Sr6Rh2Ag (P-31m) | DFT (r2SCAN) | energy above hull 54 meV/atom | cohesive energy 2.89 eV/atom | states at Fermi level 0.60 per eV per atom | unenhanced Sommerfeld coefficient 12.60 mJ/(mol K²) | density 3.98 g/cm³
Y6FeTe2 (P-62m) | r2SCAN+rVV10 | energy above hull 28 meV/atom | cohesive energy 4.70 eV/atom | states at Fermi level 0.85 per eV per atom | unenhanced Sommerfeld coefficient 18.00 mJ/(mol K²) | density 5.78 g/cm³ | formation energy with spin-orbit coupling -0.692 eV/atom
a-Si₀.₉₅Al₀.₀₅O₀.₇₅₂N₀.₈₁₅ | r2SCAN+rVV10 (remark: a learned potential made the glass) | vibrational entropy at 300 K 1.37 k_B per atom | zero-point energy 108 meV/atom
Ag₂Mg₂SiO₅ (Ama2, No. 40) | PET-MAD, harmonic, on a structure that the potential relaxed and DFT didn't | ratio of the lowest phonon gap's upper edge to its lower (1 if there is no gap) by a learned potential 1.26 | zero-point energy by a learned potential 70.6 meV per atom | vibrational entropy at 298 K by a learned potential 215 J/(mol K)
LaCu2Al2 (I4/mmm) | DFT (r2SCAN) | energy above hull 66 meV/atom | cohesive energy 4.15 eV/atom | states at Fermi level 0.57 per eV per atom | unenhanced Sommerfeld coefficient 6.65 mJ/(mol K²) | density 5.61 g/cm³
Na₂Ba₂B₁₀O₁₇(OH)₂ (C2, No. 5) | DFT (r2SCAN) | vibrational entropy (50 K) 32 J/(mol K) | vibrational entropy (100 K) 116 J/(mol K) | vibrational entropy (200 K) 294 J/(mol K) | vibrational entropy (298 K) 452 J/(mol K) | vibrational entropy (600 K) 861 J/(mol K) | vibrational entropy (1000 K) 1242 J/(mol K)
CoPt₃Se₆ (R-3, No. 148) | PBEsol+DMFT | electronic heat capacity coefficient γ 17.16 mJ/(mol K²)
Heusler TiCo₂Al, +2% uniaxial strain along [110] | PBEsol+DMFT | electronic heat capacity coefficient γ 18.808 mJ/(mol K²)
CaNiAl9 (P63/mmc) | DFT (r2SCAN) | isochoric heat capacity (50 K) 41 J/(mol K) | isochoric heat capacity (100 K) 128 J/(mol K) | isochoric heat capacity (200 K) 218 J/(mol K) | isochoric heat capacity (298 K) 246 J/(mol K) | isochoric heat capacity (600 K) 267 J/(mol K) | isochoric heat capacity (1000 K) 272 J/(mol K)
MoMnAs, (110) slab, about 8 Å thick (on the ordered crystal's own axes), with Ti for the outermost Mn | PBEsol+DMFT | electronic heat capacity coefficient γ 4.686 mJ/(mol K²)
RuBi₂ (C2/m, No. 12) | PBEsol+DMFT | electronic heat capacity coefficient γ 4.752 mJ/(mol K²)
Y₅Ge₄ (Cmce, No. 64) | DFT (r2SCAN) | energy above hull 10 meV/atom | cohesive energy 5.01 eV/atom | states at Fermi level 0.43 per eV per atom | unenhanced Sommerfeld coefficient 9.09 mJ/(mol K²) | density 5.57 g/cm³
Hf₄SnC₂P (P-6m2, No. 187) | DFT (r2SCAN) | energy above hull 27 meV/atom | cohesive energy 6.96 eV/atom | states at Fermi level 0.22 per eV per atom | unenhanced Sommerfeld coefficient 4.16 mJ/(mol K²) | density 11.33 g/cm³ | formation energy with spin-orbit coupling -1.043 eV/atom
Rh3Si7 (Im-3m) | DFT (r2SCAN) | energy above hull 110 meV/atom | cohesive energy 5.31 eV/atom | states at Fermi level 0.019 per eV per atom | unenhanced Sommerfeld coefficient 0.4 mJ/(mol K²) | density 5.78 g/cm³
Mg₃CoAu₂ (P4/mmm, No. 123) | PBEsol+DMFT | electronic heat capacity coefficient γ 8.754 mJ/(mol K²)
Y₃MnCo₈ (R3m, No. 160) | DFT (r2SCAN) | energy above hull 52 meV/atom | cohesive energy 4.55 eV/atom | states at Fermi level 0.82 per eV per atom | unenhanced Sommerfeld coefficient 23.3 mJ/(mol K²) | density 7.44 g/cm³